DFT results

diopside (CaMgSi2O6) (C2/c)
functional: diffusion Monte Carlo on cohesion (with LDA's fixed nodes, against r²SCAN)
change in cohesive energy on going from DFT to diffusion QMC: -0.05 eV atom⁻¹